crystal; symmetry; case; functional; remark; result
dittmarite-type KMnPO4·H2O; -; -; r2SCAN+U; -; electron effective mass 0.48 m_e
NaPd3Si2; Imm2; -; HSE06 + SOC; -; "undoped conductivity over relaxation time (c, 300 K) 210 ×10¹⁸ per Ω m s; undoped conductivity over relaxation time (c, 600 K) 210 ×10¹⁸ per Ω m s; undoped conductivity over relaxation time (c, 900 K) 210 ×10¹⁸ per Ω m s"
SrCeAgSe2S; Cmcm; -; HSE06; -; calculated band gap 2.33 eV
FeMo5Ge2; P-4m2; -; r2SCAN+rVV10; doubtful: it includes the strain energy of another functional's geometry; energy of mixing from Fe3Ge and Mo3Ge in the Pm-3n structure 112.7 meV/atom
C9H12ClN; P-1; -; HSE06; -; "calculated least direct gap 3.95 eV; calculated band gap with spin-orbit coupling 3.90 eV"
InPSe3S; P1; -; r²SCAN; -; "rms displacement along one axis (In, 0 K) 4.3 pm; rms displacement along one axis (In, 300 K) 12.2 pm"
Ba2In; I4/mcm; -; r²SCAN; -; resistivity times mean free path, ρλ (along c) 23.56 10⁻¹⁶ Ω m²
Ta3W2Mo3; Pmmm; -; r²SCAN; -; volume 16.4 Å³/atom
CuInZrS3; P2_1/m; -; r²SCAN; -; "energy above hull 43 meV/atom; cohesive energy 4.57 eV/atom; density 4.58 g/cm³"
SrO2; C2/c; S on the O site (S_O), in equilibrium with the host's decomposition products; r2SCAN with HSE06 band edges; further charges may be stable; "formation energy with Fermi level at valence band top (charge +1) 5.74 eV; formation energy with Fermi level at valence band top (charge 0) 7.39 eV"
CrSeI; Cmcm; -; r2SCAN+rVV10; -; "hole mass within layers 0.26 m_e; hole density of states mass 0.98 m_e; effective density of valence states at 300 K 2.4e+19 per cm³; distance to the next valence band of its spin 0.00 eV; distance to the valence top of the other spin 0.07 eV"
C10H10Cl5FeN2; Ama2; -; r2SCAN+rVV10; -; "electrons per atom (filled shells, N 2p) 3.2; band centre from the valence band top (filled shells, N 2p) -6.96 eV; electrons per atom (filled shells, H 1s) 0.6; band centre from the valence band top (filled shells, H 1s) -6.46 eV; electrons per atom (filled shells, Fe 3d) 5.9; band centre from the valence band top (filled shells, Fe 3d) -3.98 eV"